[r2SCAN+rVV10] orthorhombic Li₃OsBr₈ (space group C222): formation enthalpy = -0.93 eV per atom
[r2SCAN+rVV10] monoclinic Fe(SO₄)₂ (space group C2/m): cohesive energy per atom = 4.40 eV per atom, density = 3.21 g/cc
[r2SCAN + spin-orbit coupling] 21R-SiC (space group R3m), holes: maximum power factor divided by relaxation time at 300 K = 11 ×10¹⁰ W/(m K² s)
[SevenNet-l3i5 (machine-learned potential)] rhombohedral Zr₂Mo₃Ir (space group R3̄m): lowest ω_opt(Γ) (< 0 if imaginary) = 63.63 cm^-1
[r2SCAN + spin-orbit coupling] antiperovskite Sr₃SnO (space group Pm3̄m), valence-band holes (remark: The undoped crystal's own electrons and holes change the coefficient by 10 μV/K or more up to 10¹⁹ per cm³ at 300 K, up to 10¹⁹ at 600 K and up to 10²⁰ at 900 K, and the second set's often at heavier doping and lower temperature too. Those values hang on the gap, and on giving electrons and holes the same relaxation time. r2SCAN usually makes a gap too narrow. HSE06 gives these bands no gap): Seebeck coefficient at 600 K and a carrier concentration of 1e+18 cm⁻³ = 8 μV/K, Seebeck coefficient at 600 K and a carrier concentration of 1e+19 cm⁻³ = 82 μV/K, Seebeck coefficient at 600 K and a carrier concentration of 1e+20 cm⁻³ = 86 μV/K
[r2SCAN+U] monoclinic Ca₃LaTi₄O₁₂ (space group Pm): stiffness matrix element C11 = 317 GPa, stiffness matrix element C12 = 123 GPa, stiffness matrix element C13 = 133 GPa, stiffness matrix element C22 = 314 GPa, stiffness matrix element C23 = 121 GPa, stiffness matrix element C33 = 306 GPa
[r2SCAN] Ir2PtZn4 (space group Cmmm): stiffness matrix element C44 = 38.2 GPa, stiffness matrix element C55 = 78.3 GPa, stiffness matrix element C66 = 97.8 GPa
[r2SCAN with HSE06 band edges] cubic Ga₃AlP₄ (space group P4̄3m), Mg at the Ga position (Mg(Ga)): (0/-) charge transition level above the VBM = 0.08 eV, (0/-) charge transition level below the CBM = 2.22 eV
[HSE06] monoclinic strontium aluminosilicate (space group C2/c): calculated energy band gap = 6.58 eV
[r2SCAN+rVV10] C12H8Ag2FeN8 (space group C2/c): calculated energy band gap = 1.79 eV
[HSE06 + spin-orbit coupling] monoclinic Ca₄Nb₂O₉ (space group P2₁/c), electrons in the conduction band: Seebeck coefficient at 600 K and a carrier concentration of 1e+18 cm⁻³ = -690 μV/K, Seebeck coefficient at 600 K and a carrier concentration of 1e+19 cm⁻³ = -492 μV/K, Seebeck coefficient at 600 K and a carrier concentration of 1e+20 cm⁻³ = -300 μV/K, Seebeck coefficient at 600 K and a carrier concentration of 1e+21 cm⁻³ = -130 μV/K
[r2SCAN] tetragonal ScVGe (space group I4/mmm): main component Vzz of the EFG tensor at Sc = -1.15 ×10²¹ V/m², EFG asymmetry (Sc) = 0.00, magnitude of the Sc quadrupole coupling constant = 6.11 MHz, position of the highest-frequency peak in the scandium NQR spectrum = 1.31 MHz, main component Vzz of the EFG tensor at V = 0.40 ×10²¹ V/m², EFG asymmetry (V) = 0.03
[r2SCAN + spin-orbit coupling] HfMn2 (space group R-3m): magneto-crystalline anisotropy energy E_MCA = 0.23 meV per magnetic atom, dimensionless magnetic hardness (κ) = 2.70, theoretical (BH)_max = 55 kJ/m³, net spin magnetization = 0.53 T
[r2SCAN+rVV10] Nb (110) on Nb₂O₅ (100): equilibrium interface separation deq = 1.14 Å
[r2SCAN+DMFT at 600 K] Sc2IrO6 (space group P321), double counting: following, bands: r2scan, kelvin: 600: spectral weight on magnetic ions normalised to the total at the poorer edge of the DMFT energy gap, assigned 0 if there is no gap or a broad band sets it = 0.00 %
[r2SCAN+rVV10] orthorhombic Ti₅As₂ (space group Pnma): formation enthalpy = -0.81 eV per atom